Computed values

When Ca3Cu6(PO4)8 (space group P1) is calculated with r²SCAN, the magnetization M is 0.03 μ_B/atom. When intermetallic Fe2Pd3Au3 (space group Pmmm, No. 47) is calculated with r²SCAN, the magnetization M is 0.00 μ_B/atom. When intermetallic Zr2Co (space group I4/mcm, No. 140) is calculated with r²SCAN, the magnetization M is 0.00 μ_B/atom. We ran N12 on intermetallic EuAg (space group Pnma, No. 62) and found that its magnetization M is 3.56 μ_B/atom. When V2CoC (vanadium cobalt carbide) (space group R3m, No. 160) (using the V2IrC cell parameters) is calculated with LDA, the magnetization M is 0.10 μ_B/atom. When intermetallic CoNi6Pt (space group P-6m2, No. 187) is calculated with r²SCAN, the magnetization M is 0.85 μ_B/atom. When Sr4Cu2O7 (strontium copper oxide) (space group P2_1/c, No. 14) is calculated with r2SCAN+U, the magnetization M is 0.00 μ_B/atom. When Sn3Se3S (space group P21/m) is calculated with r2SCAN+rVV10, the magnetization M is 0.00 μ_B/atom. We ran r²SCAN on Cu3Nb14S24 (copper niobium sulfide) (space group P1, No. 1) and found that its magnetization M is 0.00 μ_B/atom. We ran r²SCAN on intermetallic TaVTi4Ga2 (space group I4/mmm, No. 139) (+2% (001) biaxial strain, out-of-plane dimension fixed) and found that its magnetization M is 0.33 μ_B/atom. We ran r²SCAN on CeAlSi2 (cerium aluminum silicide) (space group P-3m1, No. 164) and found that its magnetization M is 0.00 μ_B/atom. We ran r²SCAN on intermetallic CrFe2Rh (space group I4/mmm, No. 139) (remark: doubtful) and found that its magnetization M is 0.71 μ_B/atom. When Zn2MnO3 (zinc manganese oxide) (space group Pmc2_1, No. 26) is calculated with r²SCAN, the magnetization M is 0.00 μ_B/atom. We ran r²SCAN on intermetallic CeZn2Ga2 (space group I4/mmm, No. 139) and found that its magnetization M is 0.00 μ_B/atom. When NbNi3P3 (niobium nickel phosphide) (space group P6_3/mmc, No. 194) is calculated with r2SCAN+rVV10, the magnetization M is 0.00 μ_B/atom. When BrCuSeZn (space group R3m, No. 160) is calculated with rev-vdW-DF2, the magnetization M is 0.00 μ_B/atom. We ran r2SCAN+rVV10 on a 2D sheet of MnSnS4 (manganese tin sulfide) (space group P2/m, No. 10) (2 layers thick) and found that its magnetization M is 0.50 μ_B/atom. When Y5Te (yttrium telluride) (space group Cm, No. 8) is calculated with r²SCAN, the magnetization M is 0.01 μ_B/atom. When ZrB (zirconium boride) (space group R-3m, No. 166) is calculated with GGA-PBEsol, the magnetization M is 0.00 μ_B/atom. When SmDyAl2O6 (samarium dysprosium aluminum oxide) (space group Pmn2_1, No. 31) is calculated with r²SCAN (remark: 4f moments left out), the magnetization M is 0.00 μ_B/atom. When Al3O13SbSiTi2 (space group P3, No. 143) is calculated with r²SCAN, the magnetization M is 0.00 μ_B/atom. We ran vdW-DF-cx on rock salt EuSe and found that its magnetization M is 3.48 μ_B/atom. As measured, EuSe (Fm-3m) has a saturation moment per atom of 3.35 μB (NaCl type, 0 K, ferromagnetic state in applied field). We ran HSE on LiMg2Be8AlN8 (space group P312) and found that its magnetization M is 0.00 μ_B/atom. We ran LDA on intermetallic HfCo2Ag (space group P4/mmm, No. 123) and found that its magnetization M is 0.18 μ_B/atom.